First-principles data

Crystal  Space group  Theory  Remark  Result
palladium(111) on TaN-terminated ditantalum nitride (11−21)  -  r2SCAN+rVV10  -  equilibrium interfacial distance d0 2.10 Å
yttrium scandate (100) grown on calcium fluoride (110)  -  r2SCAN+rVV10 with HSE06 band edges  -  valence band offset (film relative to the substrate) 3.58 eV; conduction band offset (film relative to the substrate) 0.385 eV
Zr2Ni2Cu2InAl  P-4m2  r²SCAN  metallic, and in good metals electrons carry most of the heat  ratio of bulk to shear moduli (K/G) 2.47; compressional wave velocity 5.39 km s⁻¹; transverse sound velocity 2.76 km s⁻¹; Debye-averaged speed of sound 3.09 km s⁻¹; T_Debye 372 K; theoretical minimum κL 0.99 W m-1 K-1
NaEuVO4  Cmcm  r²SCAN  -  ωp 0.32 eV; Fermi-surface rms average of vF 0.93 ×10⁵ m/s; bulk resistivity × electron mean free path 640 ×10⁻¹⁶ Ω m²; ħω_p,min 0.22 eV; ωp,max 0.39 eV; ρ × λ (best axis) 513 ×10⁻¹⁶ Ω m²